First-principles data

When Hf4PdCu [P4/mmm] is calculated with r²SCAN, the volume of the unit cell is 113.5 Å³ and the number of atoms in the cell is 6.
When NiCo₃F₈ [P1] is calculated with r2SCAN+U, the cell volume V is 163.2 Å³ and the number of atoms in the cell is 12.
We ran TPSS on BaCaSnBiO6 [F-43m] and found that its volume of the conventional unit cell (Z = 4) is 607.9 Å³.
When LuSc2F9 [R-3] is calculated with PET-MAD-S 1.6 (machine-learned potential), the unit-cell volume (hexagonal axes) is 453.1 Å³ and the number of atoms in the cell is 36.